DFT results

Q: What does r2SCAN+U give for BaVO3 (P63/mmc, no. 194)?
A: The density is 5.70 g/cm³ and the energy above competing phases is 121 meV/atom.

Task: estimate the DFT-PBE result for IrSiSb (P213).
Answer: density 9.38 g/cm³, energy above competing phases 195 meV/atom, cohesive energy 5.17 eV/atom and states at Fermi level 0.13 per eV per atom

Q: What does DFT (r2SCAN) give for RhIrO4 (P21/c)?
A: The density is 9.47 g/cm³, the energy above competing phases is 6 meV/atom, the cohesive energy is 4.96 eV/atom and the states at Fermi level is 0.52 per eV per atom.

Q: What does DFT (r2SCAN) give for K4BeP2 (R-3m, no. 166)?
A: The density is 1.68 g/cm³, the energy above competing phases is -79 meV/atom and the cohesive energy is 2.52 eV/atom.